DFT results

Calculations on KPu2Cl7 (Cmmm) with r2SCAN+U yield a mean K Bader volume of 26.0 Å³, a mean Pu Bader volume of 19.8 Å³ and a mean Cl Bader volume of 33.7 Å³.

With r2SCAN, we obtain for BaAu(HF2)F4 (P-1) a mean Ba Bader volume of 24.1 Å³, a mean Au Bader volume of 19.0 Å³, a mean H Bader volume of 0.8 Å³ and a mean F Bader volume of 15.1 Å³.

Calculations on K4Ni(N3)6·2H2O (No. 2) with r2SCAN yield a mean K Bader volume of 20.0 Å³, a mean Ni Bader volume of 9.2 Å³, a mean O Bader volume of 18.7 Å³, a mean N Bader volume of 14.1 Å³ and a mean H Bader volume of 2.2 Å³.

Calculations on Al2FeHf3Zr3 (No. 189) with r2SCAN yield a mean Hf Bader volume of 19.6 Å³, a mean Zr Bader volume of 17.2 Å³, a mean Fe Bader volume of 20.8 Å³ and a mean Al Bader volume of 23.6 Å³.

With r2SCAN, we obtain for LaIrPdSb2 (P4/nmm) a mean La Bader volume of 22.7 Å³, a mean Ir Bader volume of 24.1 Å³, a mean Pd Bader volume of 21.1 Å³ and a mean Sb Bader volume of 22.1 Å³.

Calculations on GaZn (No. 63) with r2SCAN yield a mean Zn Bader volume of 14.6 Å³ and a mean Ga Bader volume of 17.4 Å³.

Calculations on Au2Ca2Sr (No. 36) with r2SCAN yield a mean Sr Bader volume of 23.4 Å³, a mean Ca Bader volume of 16.5 Å³ and a mean Au Bader volume of 47.9 Å³.

Calculations on TiCuP (Pnma) with r2SCAN yield a mean Ti Bader volume of 10.2 Å³, a mean Cu Bader volume of 11.5 Å³ and a mean P Bader volume of 17.5 Å³.

Calculations on RbF2 (I4/mmm) with r2SCAN yield a mean Rb Bader volume of 24.6 Å³ and a mean F Bader volume of 16.6 Å³.

Calculations on CeMnRbSe3 (No. 63) with r2SCAN+rVV10 yield a mean Rb Bader volume of 28.9 Å³, a mean Ce Bader volume of 21.1 Å³, a mean Mn Bader volume of 14.7 Å³ and a mean Se Bader volume of 39.4 Å³.

Calculations on Hf2WFe5B2 (P4/mbm) with r2SCAN yield a mean Hf Bader volume of 11.9 Å³, a mean W Bader volume of 15.4 Å³, a mean Fe Bader volume of 11.7 Å³ and a mean B Bader volume of 8.6 Å³.

With r2SCAN+U, we obtain for potassium chromite (No. 194) a mean K Bader volume of 15.3 Å³, a mean Cr Bader volume of 8.1 Å³ and a mean O Bader volume of 12.2 Å³.

Calculations on Cu5PdPt2 (No. 139) with r2SCAN yield a mean Pd Bader volume of 15.2 Å³, a mean Pt Bader volume of 17.4 Å³ and a mean Cu Bader volume of 10.7 Å³.

Calculations on Fe4Nb5P4 (No. 87) with r2SCAN yield a mean Nb Bader volume of 14.1 Å³, a mean Fe Bader volume of 10.7 Å³ and a mean P Bader volume of 16.1 Å³.

With r2SCAN, we obtain for Nb3AuSn (P21/m) a mean Nb Bader volume of 16.5 Å³, a mean Au Bader volume of 21.5 Å³ and a mean Sn Bader volume of 21.5 Å³.

With r2SCAN+rVV10, we obtain for Ga3I7Zr (No. 8) a mean Ga Bader volume of 27.2 Å³, a mean Zr Bader volume of 14.5 Å³ and a mean I Bader volume of 45.9 Å³.